Calculated properties

We ran r2SCAN+rVV10 on monoclinic K<sub>3</sub>AcBi<sub>2</sub>S<sub>6</sub> (C2/m, No. 12) and found that its average on-site force constant of K is 37 N/m, its average on-site force constant of Bi is 91 N/m, its average on-site force constant of Ac is 128 N/m and its average on-site force constant of S is 74 N/m.
When BaNdCuO2(BO3) (P4bm) is calculated with r²SCAN, the average on-site force constant of Ba is 99 N/m, the average on-site force constant of Nd is 206 N/m, the average on-site force constant of Cu is 212 N/m, the average on-site force constant of B is 593 N/m and the average on-site force constant of O is 228 N/m.
We ran r2SCAN+U on LiSrNiF6 (P-31c) and found that its average on-site force constant of Li is 52 N/m, its average on-site force constant of Sr is 120 N/m, its average on-site force constant of Ni is 394 N/m and its average on-site force constant of F is 108 N/m.
We ran r2SCAN+rVV10 on TlDyS2 (R-3m) and found that its average on-site force constant of Tl is 27 N/m, its average on-site force constant of Dy is 136 N/m and its average on-site force constant of S is 93 N/m.
We ran r²SCAN on D03 FeCo<sub>3</sub> and found that its average on-site force constant of Fe is 171 N/m and its average on-site force constant of Co is 161 N/m.
We ran r²SCAN on rhombohedral MgTiF<sub>6</sub> (R-3, No. 148) and found that its average on-site force constant of Mg is 182 N/m, its average on-site force constant of Ti is 520 N/m and its average on-site force constant of F is 142 N/m.
When triclinic CoSb<sub>2</sub>S<sub>2</sub>O<sub>4</sub>F<sub>12</sub> (P-1, No. 2) is calculated with r2SCAN+U+rVV10, the average on-site force constant of Co is 191 N/m, the average on-site force constant of Sb is 806 N/m, the average on-site force constant of S is 715 N/m, the average on-site force constant of O is 369 N/m and the average on-site force constant of F is 161 N/m.